At the DFT (r2SCAN) level, Ga₂ZnZr₂ (space group Fdd2) shows an elastic constant (C11) of 235 GPa, an elastic constant (C12) of 71.5 GPa, an elastic constant (C13) of 54.0 GPa, an elastic constant (C22) of 211 GPa, an elastic constant (C23) of 81.7 GPa and an elastic constant (C33) of 228 GPa. At the DFT (r2SCAN) level, CaLiPO₄ (space group P31c) shows an elastic constant (C11) of 79.2 GPa, an elastic constant (C12) of 9.2 GPa, an elastic constant (C13) of 28.5 GPa, an elastic constant (C33) of 151 GPa, an elastic constant (C44) of 49.9 GPa and an elastic constant (C15) of -4.2 GPa. At the r²SCAN+U+rVV10 level, Mn(H₂PO₄)₂·4H₂O (space group P1̄) shows an elastic constant (C44) of 12.7 GPa, an elastic constant (C55) of 12.1 GPa, an elastic constant (C66) of 15.8 GPa, an elastic constant (C14) of 0.8 GPa, an elastic constant (C15) of -1.8 GPa and an elastic constant (C16) of -4.5 GPa. At the DFT (r2SCAN) level, Al₂Pt₇CaBa₂ (space group R3̄m) shows an elastic constant (C11) of 192 GPa, an elastic constant (C12) of 82.6 GPa, an elastic constant (C13) of 82.5 GPa, an elastic constant (C33) of 169 GPa, an elastic constant (C44) of 38.7 GPa and an elastic constant (C14) of 8.6 GPa. At the DFT (r2SCAN) level, KBS₄O₁₄ (space group Cc) shows an elastic constant (C46) of 0.5 GPa. According to DFT (r2SCAN), Sn₆Mn₆Tm (space group P6/mmm) has an elastic constant (C11) of 122 GPa, an elastic constant (C12) of 22.6 GPa, an elastic constant (C13) of 33.8 GPa, an elastic constant (C33) of 173 GPa and an elastic constant (C44) of 46.2 GPa. At the DFT (r2SCAN) level, Pd₂RuY₄ (space group R3̄m) shows an elastic constant (C11) of 125 GPa, an elastic constant (C12) of 54.4 GPa, an elastic constant (C13) of 61.3 GPa, an elastic constant (C33) of 105 GPa, an elastic constant (C44) of 46.6 GPa and an elastic constant (C14) of 16.9 GPa. At the DFT (r2SCAN) level, AlZnAg₃Mg (space group Cmcm) shows an elastic constant (C44) of 53.4 GPa, an elastic constant (C55) of 57.3 GPa and an elastic constant (C66) of 58.4 GPa. According to r²SCAN+rVV10, NaZn₂(SO₃)₂(OH)·H₂O (space group P1̄) has an elastic constant (C45) of 2.3 GPa, an elastic constant (C46) of 1.0 GPa and an elastic constant (C56) of -7.0 GPa. At the DFT (r2SCAN) level, GaPtLaSi (space group Cmcm) shows an elastic constant (C44) of 61.9 GPa, an elastic constant (C55) of 43.8 GPa and an elastic constant (C66) of 58.9 GPa. At the r²SCAN+U level, Co₃P₄O₁₄ (space group P1̄) shows an elastic constant (C24) of -29.3 GPa, an elastic constant (C25) of -1.9 GPa, an elastic constant (C26) of -30.9 GPa, an elastic constant (C34) of -38.7 GPa, an elastic constant (C35) of -23.6 GPa and an elastic constant (C36) of -10.0 GPa. According to DFT (r2SCAN), SrLiP₃O₉ (space group P1̄) has an elastic constant (C44) of 24.0 GPa, an elastic constant (C55) of 28.8 GPa, an elastic constant (C66) of 34.7 GPa, an elastic constant (C14) of 5.0 GPa, an elastic constant (C15) of 0.3 GPa and an elastic constant (C16) of -20.0 GPa.